formula	space group	system	functional	remark	result
NbS4	C2/c	-	r²SCAN+rVV10	-	minimum S–S interatomic distance 2.06 Å; closest Nb–S contact distance 2.49 Å
cubic Rb3CrH6	Fm-3m, no. 225	-	r²SCAN	-	formation enthalpy -0.28 eV atom⁻¹
trigonal SrGeSeO6	P312, no. 149	evaluated at temperature T = 300 K	r²SCAN	-	median phonon group velocity (heat-carrying modes, κ_max direction) 2.7 km s⁻¹; median heat-carrier lifetime in the most thermally conductive direction 11 ps
AgInMoO5	C2/c	-	r²SCAN	-	energy above the convex hull 79 meV/atom; cohesive energy Ec 4.74 eV atom⁻¹; theoretical density 5.55 g cm⁻³
h-MgO	P6_3/mmc, no. 194	(11-20) biaxial strain, ε = -1.5%	r²SCAN	-	strain energy Es 3.173 meV/atom; mean in-plane stress (negative in compression) -3.075 GPa
triclinic Ta3WMn8	P1, no. 1	-	r²SCAN	-	N(EF) with SOC 0.84 per eV per atom; cohesion energy calculated with SO coupling 4.69 eV atom⁻¹
Cu2InSeS2	Cc	-	r²SCAN	-	Cu 3d PDOS per atom integrated over occupied states 9.6; centre of gravity of the occupied Cu 3d states with respect to the Fermi energy -2.20 eV; In 5s PDOS per atom integrated over occupied states 1.0; centre of gravity of the occupied In 5s states with respect to the Fermi energy -6.68 eV; In 5p PDOS per atom integrated over occupied states 1.5; Se 4p PDOS per atom integrated over occupied states 4.7
monoclinic HgAu2GeTe2Se2	C2, no. 5	(001) face	r²SCAN+rVV10	about 0.5 eV more on a face of like energy	CBM depth below vacuum (semi-local functional) 4.14 eV; VBM depth below vacuum (semi-local functional) 5.28 eV
Nb on Si (111)	-	-	r²SCAN	-	interfacial energy -0.26 J/m²
TlAg2IF2	P21/m	-	r²SCAN	-	formation enthalpy -1.11 eV atom⁻¹
orthorhombic ThTe2O6	Pbcn, no. 60	-	Boltzmann equation in r²SCAN+rVV10	-	wave-like tunneling fraction of the lattice thermal conductivity at room temperature from the Boltzmann transport equation with r2SCAN 15.00 %; mean relative phonon linewidth at room temperature (BTE, r2SCAN) 3.60 %; isotropically averaged lattice contribution to the thermal conductivity at room temperature (vdW-corrected r2SCAN) 3 W/m-K
orthorhombic Sc2Co2In	Immm, no. 71	-	r²SCAN	-	Bader partial charge averaged over Sc sites 1.48 e; Bader partial charge averaged over Co sites -1.17 e; Bader partial charge averaged over In sites -0.60 e
orthorhombic Mg3Y6Al2In	Immm, no. 71	shear strain of +4.5% between the [010] and [001] directions	PET-OMAD-S (machine-learned potential)	-	strain energy Es 8.134 meV/atom; τ 2.349 GPa
monoclinic Na2Cu2PoO6	C2/m, no. 12	-	r²SCAN	-	formation enthalpy -1.09 eV atom⁻¹
AlGaN (Al content 62.5%)/AlGaN (Al content 37.5%) heterojunction (substrate: Al0.625Ga0.375N(0001))	-	-	HSE06 + spin-orbit coupling	-	conduction-band edge of Al0.375Ga0.625N above that of Al0.625Ga0.375N -0.327 eV; calculated bandgap of Al0.625Ga0.375N 4.61 eV; calculated bandgap of Al0.375Ga0.625N 4.09 eV
simonite TlHgAs3S6	-	-	r²SCAN	-	Bader partial charge averaged over Tl sites 0.68 e; Bader partial charge averaged over Hg sites 0.60 e; Bader partial charge averaged over As sites 0.85 e; Bader partial charge averaged over S sites -0.64 e
monoclinic RbIn2TaBr8	P2/m, no. 10	-	r²SCAN+rVV10	-	density of states effective mass for electrons 2.9 m₀; effective density of states in the conduction band at room temperature 1.2e+20 cm^-3; E_CB2 − E_CB1 0.07 eV; hole eff. mass 0.50 m₀; hole DOS effective mass 1.2 m₀; effective density of states in the valence band at room temperature 3.1e+19 cm^-3
orthorhombic Cr3AlB4	Pmmm, no. 47	-	r²SCAN	-	thermal pressure coefficient along the a axis at room temperature 3.8 MPa/K; thermal pressure coefficient along the b axis at room temperature 4.2 MPa/K; c-axis thermal pressure coefficient at room temperature 4.2 MPa/K
trigonal SrCa2P2	P-3m1, no. 164	La(Ca), under the most favorable growth conditions for the defect	r²SCAN+rVV10 with HSE06 band edges	further charges may be stable	formation energy with the Fermi level at midgap 0.08 eV
tetragonal Cu2CdO4	I4_1/a, no. 88	-	r²SCAN+U	-	theoretical density 6.75 g cm⁻³; formation energy with respect to competing phases -3 meV/atom
AgBi3O2(PO4)2	P1	-	r²SCAN shifted to the HSE06 gap	-	direct absorption onset at α = 1 μm⁻¹ 4.02 eV; calculated E_onset − Eg 0.30 eV; direct absorption onset at α = 10 μm⁻¹ 4.73 eV; 589 nm absorption coefficient due to k-conserving transitions 0.00 per μm; theoretical maximum power conversion efficiency of a 0.5 μm thick solar cell from direct absorption 0.0 %
orthorhombic Ca2Au4Al5	Fmmm, no. 69	-	r²SCAN	-	optical dielectric constant (real part, 633 nm) -7.1; dielectric loss factor ε″ at 633 nm wavelength 23
monoclinic Ba2CuMgFe2F14	C2/c, no. 15	-	r²SCAN+U	-	opposite-spin valence band edge below the VBM 0.64 eV; spin splitting between the conduction band edges 0.09 eV
rhombohedral CdGaSbTe	R3m, no. 160	(11-20) face, 6.6 Å thin film	r²SCAN	-	VBM depth below vacuum 5.18 eV